Calculations on Rb2V2OS2 (I4/mmm) with r2SCAN+rVV10 yield a conventional cell volume (14 atoms) of 280.0 Å³.

Calculations on FrNa₂Bi (No. 59) with r2SCAN+rVV10 yield a volume of the conventional unit cell of 327.0 Å³, a number of atoms in the cell of 8 and a volume per atom of 40.87 Å³.

Calculations on Sr₂PtPd (No. 225) with DFT-LDA yield a unit-cell volume (16 atoms) of 368.6 Å³ and a volume per atom of 23.04 Å³.

Calculations on YPdPt₄Al₂ (No. 139) with r2SCAN meta-GGA yield a volume of the conventional unit cell of 252.3 Å³, a number of atoms in the cell of 16 and a volume per atom of 15.77 Å³.

With PET-OMat-S (machine-learned potential), we obtain for Ag₂Co₇Sn₃ (No. 156) a volume of the unit cell (Z = 1) of 175.8 Å³.

Calculations on TiNbSiC (P-6m2) with DFT-LDA yield a unit cell volume of 103.6 Å³, a number of formula units Z of 2 and a volume per atom of 12.95 Å³.

Calculations on Zr₃Ru₃Ge₂Si (No. 189) with MACE-MPA-0 (machine-learned potential) yield a unit cell volume (Z = 1) of 147.5 Å³.

Calculations on Hf₃Te₂S₄ (No. 164) with r2SCAN+rVV10 yield a conventional cell volume (Z = 1) of 223.7 Å³.

With DFT (PBE), we obtain for YNi₄Si₂ (No. 136) a unit cell volume (14 atoms) of 188.3 Å³.

Calculations on CaMgP₂Te₆ (No. 146) with MACE-MPA-0+D3(BJ) (machine-learned potential) yield a cell volume (hexagonal axes) of 898.3 Å³ and a number of atoms in the cell of 30.

With DFT-LDA, we obtain for AgCu₅ (No. 123) a unit cell volume of 71.12 Å³ and a number of formula units Z of 1.

Calculations on Pt₃Pd₅ (No. 166) with DFT (PBEsol) yield a volume of the conventional unit cell (hexagonal axes) of 352.6 Å³ and a number of atoms in the cell of 24.